Calculated properties

Calculations on tetragonal CaZn3Al4 (space group P4/mmm) with r2SCAN yield an elastic constant (C11) of 129 GPa, an elastic constant (C12) of 27.3 GPa, an elastic constant (C13) of 54.7 GPa, an elastic constant (C33) of 117 GPa, an elastic constant (C44) of 52.2 GPa and an elastic constant (C66) of 38.7 GPa. Calculations on trigonal Ba2CaSb2 (space group P-3m1) with HSE12 yield a volume of 41.0 Å³/atom. Calculations on valence-band holes in monoclinic BaAg2SnSe2S2 (space group C2) with HSE06+SOC yield a Seebeck coefficient at 300 K (doping 1e+18 per cm³) of 383 μV/K, a Seebeck coefficient at 300 K (doping 1e+19 per cm³) of 195 μV/K and a Seebeck coefficient at 300 K (doping 1e+20 per cm³) of 60 μV/K. With PBEsol, we obtain for monoclinic Cd5S2SeTe2 (010) (space group Cm) (slab thickness = 4.3 Å) a surface energy of 0.27 J/m2. With r²SCAN+U and HSE06, we obtain for CrMoO3 (space group R-3) a static permittivity of 11.5. With r²SCAN+rVV10 with HSE06 band edges, we obtain for R-3m PdCoO2(0001) on P63/mmc GaSe(0001) (remark: this method failed a lab check: a barrier's change between two metals on one substrate) an electron barrier of 0.80 eV and a hole barrier of 0.99 eV. Calculations on orthorhombic TiNb2B (space group Cmcm) (spin-orbit: if heavy) with isotropic Eliashberg theory in r²SCAN yield a superconducting temperature by isotropic Eliashberg theory of 10.8 K. Calculations on BeCdZn2Te4 (space group R3m) with DSH+SOC yield a computed smallest direct gap of 2.091 eV. With r²SCAN+rVV10, we obtain for monoclinic C13H20Cl2N2Ru (space group Cc) an electron density of states mass of 7.0 m_e, an effective density of conduction states at 300 K of 4.6e+20 per cm³, a distance to the next conduction band of 0.03 eV, a hole mass of 12 m_e, a hole density of states mass of 13 m_e and an effective density of valence states at 300 K of 1.2e+21 per cm³. Calculations on cubic MnRhAgSn (space group F-43m) with r2SCAN yield a bulk modulus of 134 GPa. Calculations on cubic Ti2MoNi (space group Fm-3m) (with the lattice vectors of Ti2MoAl) with optB88-vdW+SOC yield a computed band gap of 0.00 eV. Calculations on tetragonal HfZrMo2Ge2 (space group I4mm) with PBEsol (remark: without LO-TO splitting) yield a top optical phonon of 262 cm-1. With HSE06, we obtain for monoclinic C3H10NO3P (space group P2_1) a computed least direct gap of 7.47 eV and a computed band gap with spin-orbit coupling of 7.47 eV. With r²SCAN+rVV10, we obtain for monoclinic lanthanum niobate (010) on a titanium dioxide (101) [I4_1/amd] substrate a work of separation of 1.17 J/m², a shortest distance across of 1.99 Å and an interface dipole of -1.01 eV. With r²SCAN+rVV10, we obtain for orthorhombic KZnPuSe3 (space group Cmcm) a quadrupole coupling size (Zn) of 11.7 MHz and a highest NQR line (Zn) of 3.46 MHz. Calculations on hexagonal RbV3O6(SeO3)2 (space group P6_3) with r2SCAN yield an elastic constant (C11) of 101 GPa, an elastic constant (C12) of 51.1 GPa, an elastic constant (C13) of 18.8 GPa, an elastic constant (C33) of 41.5 GPa and an elastic constant (C44) of 20.0 GPa. With r²SCAN+U, we obtain for monoclinic nickel tungstate (space group C2/m) (T = 300 K) a frequency below which heat is carried in 100 nm grains (50%) of 64 cm-1 and a frequency below which heat is carried in 100 nm grains (90%) of 214 cm-1. Calculations on tetragonal LaFeIrSi2 (space group I-4m2) with MS-PBEl yield a computed band gap of 0.00 eV. Calculations on orthorhombic Ca2Co2RhIr2B4 (space group Fmmm) with r2SCAN yield a states at the Fermi level of 0.42 per eV per atom. Calculations on Sr2Bi2Se5 (space group P-3m1) with r²SCAN+rVV10 shifted to the HSE06 gap yield a refractive index at long wavelengths of 3.06, an electronic permittivity of 9.36, a refractive index at 589 nm of 3.74, a birefringence at long wavelengths of 0.209, a birefringence at 589 nm of 0.518 and an onset of direct absorption at 1 per μm of 1.85 eV. With r2SCAN, we obtain for tetragonal BaPdIn3 (space group I4mm) a states at the Fermi level of 0.49 per eV per atom. With r²SCAN+rVV10, we obtain for monoclinic RuIrSb6 (space group C2/m) a states at the Fermi level of 0.62 per eV per atom. Calculations on trigonal HfNb3S6Te2 (space group P3m1) with r²SCAN+D3(BJ) yield a volume of 21.9 Å³/atom. Calculations on rhombohedral Ca3Ag8Bi (space group R3m) with r2SCAN yield a plasma frequency of 2.99 eV, a rms Fermi velocity of 4.14 ×10⁵ m/s, a resistivity times mean free path of 25.2 ×10⁻¹⁶ Ω m², a lowest plasma frequency of 2.61 eV, a highest plasma frequency of 3.16 eV and a resistivity times mean free path along best axis of 23.4 ×10⁻¹⁶ Ω m². Calculations on rhombohedral Cu3ZnGe (space group R-3m) with r2SCAN yield a plasma frequency of 4.48 eV, a rms Fermi velocity of 6.47 ×10⁵ m/s, a resistivity times mean free path of 17.4 ×10⁻¹⁶ Ω m², a lowest plasma frequency of 4.23 eV, a highest plasma frequency of 4.60 eV and a resistivity times mean free path along best axis of 16.4 ×10⁻¹⁶ Ω m². With PBEsol, we obtain for CaSbO3 (space group C2/m) a bulk modulus of 141 GPa. With HSE06+SOC, we obtain for the AlxGa1−xN (x = 0.8125)–AlxGa1−xN (x = 0.5625) heterointerface grown on GaN(0001) an electron barrier from the first layer into the second of -0.360 eV, a computed first layer's gap of 4.669 eV and a computed second layer's gap of 4.217 eV. With r2SCAN, we obtain for Cs2NaErF6 double perovskite a strongest infrared line of 166 cm-1, a strongest infrared line's intensity of 768 km/mol, a total infrared intensity of 1849 km/mol and a highest polar longitudinal frequency of 432 cm-1. With r2SCAN, we obtain for monoclinic W2Rh2Pt (space group C2/c) an interband ε2 (0.5 eV) of 121, an interband ε2 (0.75 eV) of 73, an interband ε2 (1 eV) of 57, an interband ε2 (1.25 eV) of 48, an interband ε2 (1.5 eV) of 39 and an interband ε2 (2 eV) of 35. With r2SCAN, we obtain for orthorhombic Ca2Au2In (space group Immm) a bulk modulus of 59 GPa. With HSE06, we obtain for orthorhombic Sr3Sn2S7 (space group Pbam) a computed least direct gap of 1.34 eV, a computed band gap with spin-orbit coupling of 1.21 eV and a computed least direct gap with spin-orbit coupling of 1.34 eV. Calculations on monoclinic Cs3Ba2UTe6 (space group C2/m) with r²SCAN+rVV10 yield an energy above hull of 11 meV/atom, a cohesive energy of 3.82 eV/atom, a density of 5.17 g/cm³ and a formation energy with spin-orbit coupling of -1.507 eV/atom.